First-principles data

At the GGA-PBEsol level, Ge1 N4 Sn1 Zn2 (Pc) shows a polycrystalline longitudinal sound velocity of 6.497 km/s, a S-wave velocity of the polycrystalline material of 3.545 km/s and a Debye temperature from elastic constants of 509.7 K.
At the HSE03 level, Cu3PSe4 (P-43m) shows a polycrystalline longitudinal sound velocity of 4.278 km/s, a S-wave velocity of the polycrystalline material of 2.180 km/s and a Debye temperature from elastic constants of 264.1 K.